Computed values

Compound, Symmetry, Case, Theory, Remark, Result
wurtzite AlN, P63mc, interstitial N next to interstitial N, hybrid DFT (HSE06), the host may rearrange around N_i–N_i(-4); N_i–N_i(-4) may not be converged; shallow levels aren't counted, lowest stable net charge -4 e
Pb3CdSSe3, Imm2, "+1% biaxial strain in the (001) plane, other dimensions held", r2SCAN+rVV10, -, ΔE vs. the undeformed cell 2.407 meV atom⁻¹; direction-averaged in-plane stress σip (positive for tension) 1.395 GPa
InSiTe3, P-31m, -, r2SCAN+D3(BJ), -, lattice parameter along the a axis 7.074 Å; c-axis lattice parameter 7.215 Å; D_calc 5.584 g/cm³; average nearest-neighbor distance ⟨dNN⟩ 2.567 Å; mean nearest-neighbour distance of Te 2.506 Å
Tl3MnIn3I8, R-3m, -, r2SCAN+U+rVV10, -, hull distance 67 meV atom⁻¹; D_calc 5.22 g/cm³; ΔHf (incl. SOC) -0.562 eV/atom
Ca6Cu5AuBiP5, P-62m, -, r2SCANh, -, calculated bandgap energy 0.44 eV
C13H18N2O2S, P-1, -, r2SCAN+rVV10 shifted to the HSE06 gap, -, long-wavelength limit of the optical refractive index n∞ 1.72; optical permittivity ε_opt 2.96; real part of the complex refractive index at 589 nm 1.75; birefringence in the long-wavelength limit 0.088; birefringence at a wavelength of 589 nm 0.102; Abbe's number 30
FeGa2Se4, I-4, "(001) face, top layer a half layer of Ga, then 2 Se, from the bulk band edges", hybrid DFT (HSE06), -, valence band maximum below the vacuum level 6.30 eV
CaCuAs, P6_3/mmc, at 600 K, DFT (r2SCAN), -, lattice heat conductivity 2.6 W m⁻¹ K⁻¹; kL (no isotope scattering) 2.6 W m⁻¹ K⁻¹; phonon thermal conductivity for a grain size of 100 nm 2.1 W m⁻¹ K⁻¹; lattice thermal diffusivity (D_lat) 1.3 mm²/s; constant-volume heat capacity 2.06 MJ/(m³ K); Cv-weighted anharmonic phonon linewidth as % of frequency 3.2
Zr2Cu2In, P4/mbm, -, DFT (r2SCAN), -, ε′(633 nm) 5.9; ε2 at 633 nm 25
AgMg2GaS4, I-42m, hole trapped by its own lattice distortion, DFT (r2SCAN), -, stabilisation energy of the self-trapped state 0.17 eV; energy level above the valence band maximum 0.50 eV; structural distortion energy ΔE_dist 0.33 eV
Sc3MoO6, R-3, -, r2SCAN+U, -, F_vib including zero-point energy at 50 K 69 meV atom⁻¹; F_vib including zero-point energy at 100 K 68 meV atom⁻¹; F_vib including zero-point energy at 200 K 61 meV atom⁻¹; F_vib including zero-point energy at 298 K 48 meV atom⁻¹; F_vib including zero-point energy at 600 K -29 meV atom⁻¹; F_vib including zero-point energy at 1000 K -187 meV atom⁻¹
YScAl2N4, P2/m, +1.2% biaxial strain in the (001) plane, PET-MAD-S 1.6 (machine-learned potential), -, ΔE vs. the undeformed cell 4.906 meV atom⁻¹; direction-averaged in-plane stress σip (positive for tension) 5.974 GPa
RhAlF6, R-3, -, DFT (r2SCAN), -, electron band mass 4.65 m_0
Ba3P3O10Cl, Pca2_1, on the r2SCAN structure, G₀W₀@r2SCAN, -, calculated bandgap energy 8.42 eV
Pd4SnSb, P4mm, -, hybrid DFT (HSE06), -, mean atomic volume 17.7 Å³/atom
Hf2Zr8MnSb5, I422, -, DFT (r2SCAN), -, Hf 5d contribution to N(EF) in states per eV per Hf atom 0.92; Zr 4d contribution to N(EF) in states per eV per Zr atom 0.83; Mn 3d contribution to N(EF) in states per eV per Mn atom 0.74; Sb 5s contribution to N(EF) in states per eV per Sb atom 0.013; Sb 5p contribution to N(EF) in states per eV per Sb atom 0.10
Pt4Ni3Ga, I4/mmm, -, PBEsol+DMFT, -, maximum long-time d-shell magnetic moment in the paramagnetic phase 0.375 Bohr magnetons; instantaneous d-shell moment (maximum over sites) 1.061 Bohr magnetons; quasiparticle mass enhancement factor m*/mb 1.754
Mg2Rh, Pnma, -, DFT (r2SCAN), -, unscreened Drude ħω_p 4.60 eV; minimum unscreened plasma energy over polarizations 4.20 eV; lowest-energy plasmon 14.15 eV; plasmonic quality factor −ε1/ε2 at 633 nm 0.57; total solar absorptance of an opaque surface 38 %; VLT (10 nm film) 35 %
Cr3Rh2Ir3, Immm, iridium-193 Mössbauer spectra, DFT (r2SCAN), -, mean IS (vs. metallic Ir) 1.05 mm/s
In2Al3As4Sb, R3m, -, SevenNet-l3i5 (machine-learned potential), -, mean atomic volume 27.4 Å³/atom
PdIn6, P4/mmm, "neutral In vacancy (site 1 of 3), 28-atom cell, Pd-rich", AM05, doubtful: it includes the strain energy of another functional's geometry, E_form 0.21 eV
strontium bromate (Sr(BrO3)2), Cc, -, DFT (r2SCAN), -, formation enthalpy -0.73 eV/atom
LiMnCl4, P-1, -, r2SCAN+U+rVV10 shifted to the HSE06 gap, -, calculated onset–gap separation (E_onset − E_gap) 0.08 eV; threshold energy for direct absorption of 10 per micrometer 2.84 eV; direct absorption coefficient at 589 nm 0.00 per μm; ideal solar conversion efficiency of a 0.5 micron thick PV cell without phonon-assisted absorption 12.6 %
La3BiO4Cl4, Amm2, -, DFT (r2SCAN), -, hull distance 6 meV atom⁻¹; cohesive energy 5.55 eV/atom; D_calc 5.90 g/cm³; ΔHf (incl. SOC) -2.955 eV/atom
Ru4Al3B2, P4/mmm, holes in the valence band, HSE06+SOC, -, peak τ-scaled power factor σS²/τ at 300 K 0.00087 ×10¹⁰ W/(m K² s); peak τ-scaled power factor σS²/τ at 600 K 0.029 ×10¹⁰ W/(m K² s); peak τ-scaled power factor σS²/τ at 900 K 0.19 ×10¹⁰ W/(m K² s)
NbW2, I4/mmm, -, DFT (r2SCAN), -, reflectance at 450 nm 53 %; reflectance at 550 nm 55 %; reflectance at 633 nm 59 %; reflectance at 650 nm 59 %
MgBe2Se3, Cc, -, DFT (r2SCAN), -, rms displacement of Mg along the a axis at 298 K 0.106 Å; r.m.s. amplitude of vibration of magnesium parallel to the b axis at 298 K 0.104 Å; square root of the c-axis mean-square displacement (MSD) of Mg at 298 K 0.109 Å; rms displacement of Be along the a axis at 298 K 0.101 Å; r.m.s. amplitude of vibration of beryllium parallel to the b axis at 298 K 0.100 Å; square root of the c-axis mean-square displacement (MSD) of Be at 298 K 0.102 Å
Ni3ZnSi2, P1, -, DFT (r2SCAN), -, Ni 3d contribution to N(EF) in states per eV per Ni atom 0.35; Zn 3d contribution to N(EF) in states per eV per Zn atom 0.009; Si 3p contribution to N(EF) in states per eV per Si atom 0.26
LiMg4Os2H13, P6_3/mmc, interstitial Li, hybrid DFT (HSE06), further charges may be stable, charge-state transition level (+/0) referenced to the VBM 4.09 eV; charge-state transition level (+/0) under the CBM 0.50 eV
ScCmO3, Pnma, -, r2SCAN shifted to the HSE06 gap, -, threshold energy for direct absorption of 1 per micrometer 5.84 eV; calculated onset–gap separation (E_onset − E_gap) 0.12 eV; threshold energy for direct absorption of 10 per micrometer 6.02 eV; direct absorption coefficient at 589 nm 0.00 per μm; ideal solar conversion efficiency of a 0.5 micron thick PV cell without phonon-assisted absorption 0.0 %
Rh3Te8, R-3, -, r2SCAN+rVV10, -, D_calc 8.19 g/cm³; formation energy with respect to competing phases -19 meV atom⁻¹; cohesive energy 3.82 eV/atom; density of states at the Fermi level 0.30 per eV per atom
Ba2Ti2SnO8, C2/m, -, LC-ωPBE, -, calculated minimum vertical band gap 10.05 eV